r2SCAN predicts that ScFeAl (Amm2) has a Drude plasma energy ħΩ_p of 2.37 eV, an rms band velocity at the Fermi level of 3.06 ×10⁵ m/s, a resistivity–mean free path product (ρλ) of 29.3 ×10⁻¹⁶ Ω m², a minimum plasma frequency of 2.08 eV, a maximum plasma frequency of 2.58 eV and a resistivity scaling figure of merit ρλ for the best axis of 24.4 ×10⁻¹⁶ Ω m².
r2SCAN gives orthorhombic Ca3Pd5Ga6 (No. 59) a Drude plasma energy ħΩ_p of 4.05 eV, an rms band velocity at the Fermi level of 4.86 ×10⁵ m/s, a resistivity–mean free path product (ρλ) of 15.9 ×10⁻¹⁶ Ω m², a minimum plasma frequency of 2.86 eV, a maximum plasma frequency of 5.03 eV and a resistivity scaling figure of merit ρλ for the best axis of 10.6 ×10⁻¹⁶ Ω m².
r2SCAN gives hexagonal SrPtIn (No. 189) a Drude plasma energy ħΩ_p of 3.63 eV, an rms band velocity at the Fermi level of 4.99 ×10⁵ m/s, a resistivity–mean free path product (ρλ) of 21.0 ×10⁻¹⁶ Ω m², a minimum plasma frequency of 3.43 eV, a maximum plasma frequency of 4.00 eV and a resistivity scaling figure of merit ρλ for the best axis of 17.4 ×10⁻¹⁶ Ω m².
r2SCAN predicts that tetragonal ordered In0.2Ga0.8 (No. 139) has a Drude plasma energy ħΩ_p of 6.99 eV, an rms band velocity at the Fermi level of 10.3 ×10⁵ m/s, a resistivity–mean free path product (ρλ) of 11.2 ×10⁻¹⁶ Ω m², a minimum plasma frequency of 5.26 eV, a maximum plasma frequency of 7.71 eV and a resistivity scaling figure of merit ρλ for the best axis of 9.54 ×10⁻¹⁶ Ω m².
r2SCAN gives orthorhombic Sr2CaCu4O8 (No. 65) a Drude plasma energy ħΩ_p of 3.32 eV, an rms band velocity at the Fermi level of 4.92 ×10⁵ m/s, a resistivity–mean free path product (ρλ) of 23.5 ×10⁻¹⁶ Ω m², a minimum plasma frequency of 0.69 eV, a maximum plasma frequency of 4.75 eV and a resistivity scaling figure of merit ρλ for the best axis of 11.7 ×10⁻¹⁶ Ω m².
r²SCAN+rVV10 gives hexagonal Er6MnTe2 (No. 189) a Drude plasma energy ħΩ_p of 1.79 eV, an rms band velocity at the Fermi level of 2.55 ×10⁵ m/s, a resistivity–mean free path product (ρλ) of 45.9 ×10⁻¹⁶ Ω m², a minimum plasma frequency of 1.50 eV, a maximum plasma frequency of 2.27 eV and a resistivity scaling figure of merit ρλ for the best axis of 30.4 ×10⁻¹⁶ Ω m².
r2SCAN gives rhombohedral Ca3Pt8Ga (No. 160) a Drude plasma energy ħΩ_p of 3.75 eV, an rms band velocity at the Fermi level of 4.86 ×10⁵ m/s, a resistivity–mean free path product (ρλ) of 18.2 ×10⁻¹⁶ Ω m², a minimum plasma frequency of 3.57 eV, a maximum plasma frequency of 3.84 eV and a resistivity scaling figure of merit ρλ for the best axis of 17.3 ×10⁻¹⁶ Ω m².
r2SCAN predicts that hexagonal BaPd2Au3 (No. 191) has a Drude plasma energy ħΩ_p of 4.88 eV, an rms band velocity at the Fermi level of 8.37 ×10⁵ m/s, a resistivity–mean free path product (ρλ) of 17.9 ×10⁻¹⁶ Ω m², a minimum plasma frequency of 4.72 eV, a maximum plasma frequency of 4.96 eV and a resistivity scaling figure of merit ρλ for the best axis of 17.2 ×10⁻¹⁶ Ω m².
r²SCAN+rVV10 predicts that Sr6PtBi2 (P-62m) has a Drude plasma energy ħΩ_p of 1.22 eV, an rms band velocity at the Fermi level of 2.55 ×10⁵ m/s, a resistivity–mean free path product (ρλ) of 94.9 ×10⁻¹⁶ Ω m², a minimum plasma frequency of 0.58 eV, a maximum plasma frequency of 1.95 eV and a resistivity scaling figure of merit ρλ for the best axis of 38.6 ×10⁻¹⁶ Ω m².
r2SCAN gives monoclinic Ba3Sr2Pd3 (No. 8) a Drude plasma energy ħΩ_p of 1.55 eV, an rms band velocity at the Fermi level of 2.51 ×10⁵ m/s, a resistivity–mean free path product (ρλ) of 55.2 ×10⁻¹⁶ Ω m², a minimum plasma frequency of 1.20 eV, a maximum plasma frequency of 1.91 eV and a resistivity scaling figure of merit ρλ for the best axis of 39.5 ×10⁻¹⁶ Ω m².
r2SCAN gives orthorhombic Ta3WMn4 (No. 47) a Drude plasma energy ħΩ_p of 4.25 eV, an rms band velocity at the Fermi level of 5.59 ×10⁵ m/s, a resistivity–mean free path product (ρλ) of 15.5 ×10⁻¹⁶ Ω m², a minimum plasma frequency of 3.63 eV, a maximum plasma frequency of 4.60 eV and a resistivity scaling figure of merit ρλ for the best axis of 13.2 ×10⁻¹⁶ Ω m².
r2SCAN predicts that trigonal CaHf2P3 (No. 164) has a Drude plasma energy ħΩ_p of 3.91 eV, an rms band velocity at the Fermi level of 7.20 ×10⁵ m/s, a resistivity–mean free path product (ρλ) of 23.5 ×10⁻¹⁶ Ω m², a minimum plasma frequency of 2.23 eV, a maximum plasma frequency of 4.52 eV and a resistivity scaling figure of merit ρλ for the best axis of 17.6 ×10⁻¹⁶ Ω m².
r²SCAN+U gives trigonal Sr3Fe2PtO9 (No. 164) a Drude plasma energy ħΩ_p of 1.93 eV, an rms band velocity at the Fermi level of 2.12 ×10⁵ m/s, a resistivity–mean free path product (ρλ) of 31.8 ×10⁻¹⁶ Ω m², a minimum plasma frequency of 1.42 eV, a maximum plasma frequency of 2.14 eV and a resistivity scaling figure of merit ρλ for the best axis of 25.8 ×10⁻¹⁶ Ω m².
r2SCAN predicts that orthorhombic Ta3V3Rh2 (No. 25) has a Drude plasma energy ħΩ_p of 3.45 eV, an rms band velocity at the Fermi level of 3.72 ×10⁵ m/s, a resistivity–mean free path product (ρλ) of 16.1 ×10⁻¹⁶ Ω m², a minimum plasma frequency of 3.37 eV, a maximum plasma frequency of 3.52 eV and a resistivity scaling figure of merit ρλ for the best axis of 15.3 ×10⁻¹⁶ Ω m².
r2SCAN gives orthorhombic La2Au3Al4Si2 (No. 65) a Drude plasma energy ħΩ_p of 4.17 eV, an rms band velocity at the Fermi level of 6.15 ×10⁵ m/s, a resistivity–mean free path product (ρλ) of 18.8 ×10⁻¹⁶ Ω m², a minimum plasma frequency of 2.84 eV, a maximum plasma frequency of 4.80 eV and a resistivity scaling figure of merit ρλ for the best axis of 15.0 ×10⁻¹⁶ Ω m².
r2SCAN predicts that orthorhombic Zr3BP (No. 63) has a Drude plasma energy ħΩ_p of 3.20 eV, an rms band velocity at the Fermi level of 3.25 ×10⁵ m/s, a resistivity–mean free path product (ρλ) of 16.9 ×10⁻¹⁶ Ω m², a minimum plasma frequency of 2.58 eV, a maximum plasma frequency of 4.14 eV and a resistivity scaling figure of merit ρλ for the best axis of 10.8 ×10⁻¹⁶ Ω m².
r2SCAN gives rhombohedral Ag6CdF12 (No. 148) a Drude plasma energy ħΩ_p of 0.57 eV, an rms band velocity at the Fermi level of 0.72 ×10⁵ m/s, a resistivity–mean free path product (ρλ) of 115 ×10⁻¹⁶ Ω m², a minimum plasma frequency of 0.47 eV, a maximum plasma frequency of 0.62 eV and a resistivity scaling figure of merit ρλ for the best axis of 102 ×10⁻¹⁶ Ω m².
r2SCAN predicts that rhombohedral MgCu5 (No. 155) has a Drude plasma energy ħΩ_p of 7.39 eV, an rms band velocity at the Fermi level of 9.39 ×10⁵ m/s, a resistivity–mean free path product (ρλ) of 8.90 ×10⁻¹⁶ Ω m², a minimum plasma frequency of 7.13 eV, a maximum plasma frequency of 7.88 eV and a resistivity scaling figure of merit ρλ for the best axis of 8.19 ×10⁻¹⁶ Ω m².
r2SCAN gives tetragonal CaSc2Ru (No. 123) a Drude plasma energy ħΩ_p of 3.28 eV, an rms band velocity at the Fermi level of 4.43 ×10⁵ m/s, a resistivity–mean free path product (ρλ) of 21.5 ×10⁻¹⁶ Ω m², a minimum plasma frequency of 2.79 eV, a maximum plasma frequency of 4.08 eV and a resistivity scaling figure of merit ρλ for the best axis of 15.1 ×10⁻¹⁶ Ω m².
r²SCAN+rVV10 predicts that monoclinic LaPtTe (No. 12) has a Drude plasma energy ħΩ_p of 0.45 eV, an rms band velocity at the Fermi level of 2.62 ×10⁵ m/s, a resistivity–mean free path product (ρλ) of 663 ×10⁻¹⁶ Ω m², a minimum plasma frequency of 0.38 eV, a maximum plasma frequency of 0.50 eV and a resistivity scaling figure of merit ρλ for the best axis of 566 ×10⁻¹⁶ Ω m².
r2SCAN predicts that hexagonal La2MnAl3 (No. 194) has a Drude plasma energy ħΩ_p of 2.11 eV, an rms band velocity at the Fermi level of 2.87 ×10⁵ m/s, a resistivity–mean free path product (ρλ) of 34.0 ×10⁻¹⁶ Ω m², a minimum plasma frequency of 2.01 eV, a maximum plasma frequency of 2.28 eV and a resistivity scaling figure of merit ρλ for the best axis of 29.7 ×10⁻¹⁶ Ω m².
r2SCAN predicts that monoclinic Nb2V3As2 (No. 12) has a Drude plasma energy ħΩ_p of 3.02 eV, an rms band velocity at the Fermi level of 3.02 ×10⁵ m/s, a resistivity–mean free path product (ρλ) of 17.7 ×10⁻¹⁶ Ω m², a minimum plasma frequency of 2.79 eV, a maximum plasma frequency of 3.36 eV and a resistivity scaling figure of merit ρλ for the best axis of 14.0 ×10⁻¹⁶ Ω m².
r2SCAN gives tetragonal TbMnSi (No. 129) a Drude plasma energy ħΩ_p of 1.03 eV, an rms band velocity at the Fermi level of 1.40 ×10⁵ m/s, a resistivity–mean free path product (ρλ) of 70.3 ×10⁻¹⁶ Ω m², a minimum plasma frequency of 0.96 eV, a maximum plasma frequency of 1.16 eV and a resistivity scaling figure of merit ρλ for the best axis of 57.4 ×10⁻¹⁶ Ω m².
r2SCAN gives monoclinic Sc3PtSi3 (No. 12) a Drude plasma energy ħΩ_p of 2.59 eV, an rms band velocity at the Fermi level of 3.32 ×10⁵ m/s, a resistivity–mean free path product (ρλ) of 26.0 ×10⁻¹⁶ Ω m², a minimum plasma frequency of 2.35 eV, a maximum plasma frequency of 3.01 eV and a resistivity scaling figure of merit ρλ for the best axis of 20.3 ×10⁻¹⁶ Ω m².
r2SCAN gives YSi3 (I4/mmm) a Drude plasma energy ħΩ_p of 4.14 eV, an rms band velocity at the Fermi level of 5.70 ×10⁵ m/s, a resistivity–mean free path product (ρλ) of 18.0 ×10⁻¹⁶ Ω m², a minimum plasma frequency of 3.63 eV, a maximum plasma frequency of 4.37 eV and a resistivity scaling figure of merit ρλ for the best axis of 16.4 ×10⁻¹⁶ Ω m².
r2SCAN gives tetragonal YV2Ir2 (No. 139) a Drude plasma energy ħΩ_p of 3.35 eV, an rms band velocity at the Fermi level of 3.91 ×10⁵ m/s, a resistivity–mean free path product (ρλ) of 18.1 ×10⁻¹⁶ Ω m², a minimum plasma frequency of 2.45 eV, a maximum plasma frequency of 3.72 eV and a resistivity scaling figure of merit ρλ for the best axis of 15.0 ×10⁻¹⁶ Ω m².
r²SCAN+rVV10 predicts that orthorhombic La5Al2Se2 (No. 64) has a Drude plasma energy ħΩ_p of 1.91 eV, an rms band velocity at the Fermi level of 2.10 ×10⁵ m/s, a resistivity–mean free path product (ρλ) of 30.5 ×10⁻¹⁶ Ω m², a minimum plasma frequency of 1.84 eV, a maximum plasma frequency of 1.95 eV and a resistivity scaling figure of merit ρλ for the best axis of 30.1 ×10⁻¹⁶ Ω m².
r2SCAN gives YNi3Al2 (P6/mmm) a Drude plasma energy ħΩ_p of 5.37 eV, an rms band velocity at the Fermi level of 6.07 ×10⁵ m/s, a resistivity–mean free path product (ρλ) of 11.0 ×10⁻¹⁶ Ω m², a minimum plasma frequency of 3.53 eV, a maximum plasma frequency of 7.85 eV and a resistivity scaling figure of merit ρλ for the best axis of 5.73 ×10⁻¹⁶ Ω m².
r2SCAN gives tetragonal La2Au3Al4Ge (No. 115) a Drude plasma energy ħΩ_p of 4.32 eV, an rms band velocity at the Fermi level of 6.51 ×10⁵ m/s, a resistivity–mean free path product (ρλ) of 17.9 ×10⁻¹⁶ Ω m², a minimum plasma frequency of 2.95 eV, a maximum plasma frequency of 4.86 eV and a resistivity scaling figure of merit ρλ for the best axis of 14.3 ×10⁻¹⁶ Ω m².
r2SCAN predicts that hexagonal Mg3In3Sn (No. 176) has a Drude plasma energy ħΩ_p of 5.98 eV, an rms band velocity at the Fermi level of 8.92 ×10⁵ m/s, a resistivity–mean free path product (ρλ) of 13.0 ×10⁻¹⁶ Ω m², a minimum plasma frequency of 5.82 eV, a maximum plasma frequency of 6.06 eV and a resistivity scaling figure of merit ρλ for the best axis of 12.8 ×10⁻¹⁶ Ω m².
r2SCAN gives hexagonal FeNi (No. 194) a Drude plasma energy ħΩ_p of 6.80 eV, an rms band velocity at the Fermi level of 4.62 ×10⁵ m/s, a resistivity–mean free path product (ρλ) of 6.41 ×10⁻¹⁶ Ω m², a minimum plasma frequency of 6.49 eV, a maximum plasma frequency of 6.94 eV and a resistivity scaling figure of merit ρλ for the best axis of 5.96 ×10⁻¹⁶ Ω m².
r2SCAN gives tetragonal Cr3CoRh4 (No. 139) a Drude plasma energy ħΩ_p of 4.06 eV, an rms band velocity at the Fermi level of 3.19 ×10⁵ m/s, a resistivity–mean free path product (ρλ) of 10.4 ×10⁻¹⁶ Ω m², a minimum plasma frequency of 2.63 eV, a maximum plasma frequency of 4.61 eV and a resistivity scaling figure of merit ρλ for the best axis of 8.24 ×10⁻¹⁶ Ω m².